First-principles data

According to r2SCAN+rVV10, Ge2SSe3 (P-3m1) has a conventional cell volume (12 atoms) of 266.9 Å³. At the TPSSh level, K2HfWO6 (Fm-3m) shows a conventional cell volume of 520.7 Å³ and a number of formula units Z of 4. According to DFT-PBE, Pt$_3$Si$_7$ (Im$\bar{3}$m, no. 229) has a conventional cell volume (40 atoms) of 647.7 Å³ and a volume per atom of 16.19 Å³. At the MS2 level, B2 AlPt shows a conventional cell volume (Z = 1) of 28.53 Å³. At the DFT-PBEsol level, ordered In$_{0.5}$Al$_{0.5}$P (Pmn2$_1$, no. 31) shows a conventional cell volume (8 atoms) of 181.9 Å³. At the DFT (LDA) level, aluminum antimonide (AlSb) (Pa$\bar{3}$, no. 205) shows a conventional cell volume (Z = 8) of 413.8 Å³ and a volume per atom of 25.87 Å³. At the r2SCANh level, Cu$_2$MoO$_5$ (C2/m, no. 12) shows a conventional cell volume of 425.6 Å³, a number of atoms in the cell of 32 and a volume per atom of 13.30 Å³. At the PET-OMat-S (machine-learned potential) level, MoN$_3$VZr (Imm2, no. 44) shows a conventional cell volume of 128.6 Å³, a number of atoms in the cell of 12 and a volume per atom of 10.72 Å³. At the DFT-PBEsol level, In7AlP3Sb5 (P3m1) shows a conventional cell volume of 480.7 Å³ and a number of formula units Z of 1. At the PET-OMat-S (machine-learned potential) level, Hg$_3$PbSe$_2$Te$_2$ (R3m, no. 160) shows a conventional cell volume (hexagonal axes) of 677.6 Å³ and a number of formula units Z of 3. At the rigid-ion Morse (force field) level, α-quartz silica (P3$_2$21, no. 154) shows a conventional cell volume (9 atoms) of 114.1 Å³. At the AM05 level, Co$_2$FeSn$_3$ (Cmmm, no. 65) shows a conventional cell volume (12 atoms) of 198.1 Å³ and a volume per atom of 16.51 Å³.